Simulation summary

## Tl₄ScBr₇ (C2/m)
r2SCAN+rVV10 results
me* along b: 1.2 m_e
me* along c: 9.9 m_e

## RbCoHfS₃ (P2₁/m)
DFT-r2SCAN results
me* along b: 0.32 m_e
effective mass of conduction electrons along a direction inclined 9° to the reciprocal lattice vector a*: 1.1 m_e
electron mass 9° off the c-axis: 3.3 m_e

## TlAlSe₂ (I4/mcm)
r2SCAN+rVV10 results
mn* parallel to the (001) plane: 0.42 m_e
me* along c: 0.18 m_e

## K₂LiCaBr₅ (Cmc2₁)
r2SCAN+rVV10 results
electron effective mass along [100]: 0.45 m_e
me* along c: 1.0 m_e
me* along b: 12 m_e

## Ca₂Ti₆O₁₁N₂ (Cm)
DFT-r2SCAN results
me* along b: 0.98 m_e
electron m* at 2° relative to the a axis: 10 m_e
conduction-band effective mass at 2° from the normal to the (001) plane: 16 m_e

## BaCu(SO4)2 (P-1)
DFT-r2SCAN results
electron m* at 16° relative to the a axis: 29 m_e

## BaNi(SeO₃)₂ (C2/c)
r2SCAN+U results
electron m* at 3° relative to the a axis: 2.8 m_e
me* along b: 5.6 m_e

## Cs₂ReClF₆ (C2/m)
DFT-r2SCAN results
me* along b: 3.3 m_e
electron effective mass along [100]: 8.3 m_e